Computed values

r²SCAN+rVV10 gives KNaGe2Br6 (space group C2/c) a theoretical Eg (direct) of 2.86 eV.

DFT-HSE06 predicts that a niobium dopant on a titanium site (Nb(Ti)) in rutile (titanium dioxide) (remark: further charges may be stable) has an emission bandwidth at 300 K for hole capture by a center of charge 0 of 0.68 eV.

DFT-r2SCAN predicts that ScIr2Ga (space group No. 123) has a DOS at the Fermi level (SOC included) of 0.28 per eV per atom.

r²SCAN+rVV10 predicts that a (210) slab of maslovite (BiPtTe) (outermost layer a half-occupied layer of Pt, subsurface BiTe) has a directionally averaged tensile surface stress of 0.4 N/m.

DFT-r2SCAN gives carbon at an interstitial site (C(i)) in Hf2ZrN2 (space group No. 166) (remark: with one N atom pushed out of its site) a relaxation volume of one C interstitial of 1.9 Å³.

DFT-r2SCAN predicts that ScZrAu2 (space group No. 6) has a volume of 20.2 A^3/atom.

DFT-r2SCAN predicts that iridium-193 Mössbauer spectra of Cr2CoIr (space group No. 139) has an iridium isomer shift referenced to metallic iridium of 1.41 mm/s.

DFT-r2SCAN predicts that tetragonal LaVO4 (space group I41/amd) has a r.m.s. amplitude of thermal vibration of La along the c-axis at T = 298 K of 0.062 Å, an rms thermal displacement of La atoms normal to the c axis at 298 K of 0.086 Å, a r.m.s. amplitude of thermal vibration of V along the c-axis at T = 298 K of 0.058 Å, an rms thermal displacement of V atoms normal to the c axis at 298 K of 0.086 Å, a r.m.s. amplitude of thermal vibration of O along the c-axis at T = 298 K of 0.089 Å and an rms thermal displacement of O atoms normal to the c axis at 298 K of 0.116 Å.

DFT-r2SCAN predicts that ordered CaNi2As1.5P0.5 (space group No. 115) has a stiffness matrix element C11 of 165 GPa, a stiffness matrix element C12 of 72.9 GPa, a stiffness matrix element C13 of 89.9 GPa, a stiffness matrix element C33 of 179 GPa, a stiffness matrix element C44 of 47.1 GPa and a stiffness matrix element C66 of 32.7 GPa.

DFT-r2SCAN predicts that Sr2PtGe3 (space group No. 25) has a per-atom electron population of the occupied Pt(5d) states of 9.2, an occupied Pt 5d band center relative to the Fermi level of -3.42 eV, a per-atom electron population of the occupied Ge(4s) states of 1.5, an occupied Ge 4s band center relative to the Fermi level of -8.83 eV, a per-atom electron population of the occupied Ge(4p) states of 3.2 and an occupied Ge 4p band center relative to the Fermi level of -2.95 eV.

DFT-r2SCAN gives CsHfON (space group No. 29) a Hf–O nearest-neighbor distance of 1.90 Å, a Hf–N nearest-neighbor distance of 2.06 Å and a Cs–O nearest-neighbor distance of 3.05 Å.

DFT-r2SCAN predicts that the (010) M-LiTa3O8 surface (outermost layer 2 O, subsurface 2 O and Ta) has a surface energy σ of 1.20 J/m².

DFT (LDA) gives RbCO3 (space group No. 167) a Voigt–Reuss–Hill shear modulus of 5.07 GPa, a Young's modulus (Voigt–Reuss–Hill average) of 13.82 GPa, a c11 of 38.10 GPa, a c12 of 18.72 GPa, a c13 of 18.49 GPa and a c33 of 14.36 GPa.

DFT-r2SCAN gives Nd2Co2SiC (space group No. 71) a σ_abs/V for a small spherical nanoparticle in water at λ = 400–700 nm of 20 μm²/μm³ and a σ_abs/V for a small spherical nanoparticle in water at λ = 700–1350 nm of 4.9 μm²/μm³.

DFT-r2SCAN gives Cr3ZnB (space group Cmcm) (remark: the magnetic order is undecided) a magnetization M of 0.00 μB/atom.

LAK predicts that MgSc2SnSi (space group No. 26) has a reflectance at 589 nm of 52.31 %, a real refractive index (589 nm) of 3.148, a k (589 nm) of 3.033, a real refractive index (193 nm) of 1.339 and a k (193 nm) of 2.440.